Calculated properties

InGaB2Sb4 [Amm2, No. 38] was studied in hybrid DFT (HSE06), where its minimum optical phonon frequency ω_min at the Γ point (imaginary modes negative) equals 31.63 1/cm.
Within DFT (PBEsol), Ba2ZrGeO6 [Fm-3m] (remark: doubtful: two programs disagree under PBEsol) is found to have a minimum optical phonon frequency ω_min at the Γ point (imaginary modes negative) of 128.4 1/cm.
NiAl (nickel monoaluminide) [Pmmn, No. 59] was studied in HSE12s, where its minimum optical phonon frequency ω_min at the Γ point (imaginary modes negative) equals 109.0 1/cm.
Ga2Al2N3As [Cm, No. 8] was studied in PET-OMat-S (machine-learned potential), where its minimum optical phonon frequency ω_min at the Γ point (imaginary modes negative) equals 111.7 1/cm.
Within SevenNet-l3i5 (machine-learned potential), Ti2Pt3 [C2/m] is found to have a minimum optical phonon frequency ω_min at the Γ point (imaginary modes negative) of 81.82 1/cm.
Within PET-OMAD-S (machine-learned potential), MgBe2Zn2Te5 [R3m, No. 160] is found to have a minimum optical phonon frequency ω_min at the Γ point (imaginary modes negative) of 27.67 1/cm, an average κ_L at 300 K of 9.943 W m⁻¹ K⁻¹, a phonon thermal conductivity κ_ph in the plane normal to c at 300 K of 12.15 W m⁻¹ K⁻¹, a c-axis phonon thermal conductivity κ_ph at T = 300 K of 5.527 W m⁻¹ K⁻¹ and a direction-averaged lattice contribution to the thermal conductivity at 300 K with every element isotopically pure of 10.56 W m⁻¹ K⁻¹.
Within DFT-LDA, IrAgCu2 [P4/mmm, No. 123] (at p = 5 GPa) is found to have a minimum optical phonon frequency ω_min at the Γ point (imaginary modes negative) of 106.9 1/cm.
BaPdZn2Sn [Imm2, No. 44] (at p = 2 GPa) was studied in hybrid DFT (HSE06), where its minimum optical phonon frequency ω_min at the Γ point (imaginary modes negative) equals -37.74 1/cm.
Cu7Al [Fm-3m, No. 225] was studied in DFT (PBEsol), where its minimum optical phonon frequency ω_min at the Γ point (imaginary modes negative) equals 109.7 1/cm.
Li4SrAs2 [R-3m, No. 166] was studied in MACE-MPA-0 (machine-learned potential), where its minimum optical phonon frequency ω_min at the Γ point (imaginary modes negative) equals 86.28 1/cm.
Within PET-OMat-S (machine-learned potential), Hf2Pd3Ag [P4mm] is found to have a minimum optical phonon frequency ω_min at the Γ point (imaginary modes negative) of 72.98 1/cm.
Within HSE06+D3(BJ), LaIBr2 [Cmc21] (+1% uniaxial strain along [100]) is found to have a minimum optical phonon frequency ω_min at the Γ point (imaginary modes negative) of 51.38 1/cm.
Cd3Ga3Bi3SeS2 [Cm, No. 8] was studied in DFT (PBEsol), where its minimum optical phonon frequency ω_min at the Γ point (imaginary modes negative) equals 34.30 1/cm.
Cd4SSe2Te [P-4m2, No. 115] (at p = 2 GPa) was studied in DFT (r2SCAN), where its minimum optical phonon frequency ω_min at the Γ point (imaginary modes negative) equals 27.76 1/cm.
Ga4AlN2As3 [R3m, No. 160] was studied in PET-MAD-S 1.6 (machine-learned potential), where its minimum optical phonon frequency ω_min at the Γ point (imaginary modes negative) equals 50.36 1/cm.
PtS [P42/mmc] (+1.5% shear strain between [110] and [001]) was studied in BEEF-vdW, where its minimum optical phonon frequency ω_min at the Γ point (imaginary modes negative) equals 100.6 1/cm.
BaSr2Y [P4/mmm, No. 123] was studied in DFT (PBEsol), where its minimum optical phonon frequency ω_min at the Γ point (imaginary modes negative) equals 45.18 1/cm.
YRh2NiB [P4/mmm, No. 123] (under uniaxial strain of -2% in the [100] direction) was studied in PET-MAD-S 1.6 (machine-learned potential), where its minimum optical phonon frequency ω_min at the Γ point (imaginary modes negative) equals 49.65 1/cm.
Within hybrid DFT (HSE06), TaNbGe [Fmmm, No. 69] (at the lattice parameters of TaNbSi) is found to have a minimum optical phonon frequency ω_min at the Γ point (imaginary modes negative) of 91.43 1/cm.
Hg2GeTe4 [I-4] (+3.38% shear strain between [001] and [100]) was studied in DFT (r2SCAN), where its minimum optical phonon frequency ω_min at the Γ point (imaginary modes negative) equals 32.11 1/cm.
Within PET-OMat-S (machine-learned potential), La2CoGe [R3m] (on the lattice of La2CoSi) is found to have a minimum optical phonon frequency ω_min at the Γ point (imaginary modes negative) of 43.85 1/cm.
Within HISS, Li3SbSe2Te2 [Cmm2, No. 35] is found to have a minimum optical phonon frequency ω_min at the Γ point (imaginary modes negative) of 45.25 1/cm.
Within hybrid DFT (HSE06), PdAl2 [Fm-3m] is found to have a minimum optical phonon frequency ω_min at the Γ point (imaginary modes negative) of 237.0 1/cm.
InGaAlAs3 [Cc, No. 9] (at the lattice parameters of InGaAlP3) was studied in DFT (PBEsol), where its minimum optical phonon frequency ω_min at the Γ point (imaginary modes negative) equals 33.79 1/cm.
Within hybrid DFT (HSE06), WPt2Cu [P4/mmm] (-1.5% biaxial strain in the (100) plane) is found to have a minimum optical phonon frequency ω_min at the Γ point (imaginary modes negative) of 107.9 1/cm.
alpha-O [C2/m] (at 3 GPa) was studied in r2SCAN+D3(BJ), where its minimum optical phonon frequency ω_min at the Γ point (imaginary modes negative) equals 189.7 1/cm.
LaIr2Al2B [P4/mmm] was studied in DFT (PBEsol), where its minimum optical phonon frequency ω_min at the Γ point (imaginary modes negative) equals -31.50 1/cm.
Within HISS, CaAgCuSi2 [I-4m2] (at 4.5 GPa) is found to have a minimum optical phonon frequency ω_min at the Γ point (imaginary modes negative) of 119.8 1/cm.
Heusler Co2FeSi (biaxial ε_∥ = +1.5%, (001) plane) was studied in PET-OMat-S (machine-learned potential), where its minimum optical phonon frequency ω_min at the Γ point (imaginary modes negative) equals 198.7 1/cm.
Si2C3 [I-4m2] was studied in DFT (r2SCAN), where its minimum optical phonon frequency ω_min at the Γ point (imaginary modes negative) equals 227.5 1/cm, its average κ_L at 300 K equals 69.73 W m⁻¹ K⁻¹, its phonon thermal conductivity κ_ph in the plane normal to c at 300 K equals 75.86 W m⁻¹ K⁻¹ and its direction-averaged lattice contribution to the thermal conductivity at 300 K with every element isotopically pure equals 74.32 W m⁻¹ K⁻¹.
Within DFT (PBEsol), Pb3As4 [P-43m, No. 215] is found to have a minimum optical phonon frequency ω_min at the Γ point (imaginary modes negative) of 38.57 1/cm.
Within DFT (r2SCAN), B4Al2PSb5 [P3m1, No. 156] is found to have a minimum optical phonon frequency ω_min at the Γ point (imaginary modes negative) of 40.53 1/cm.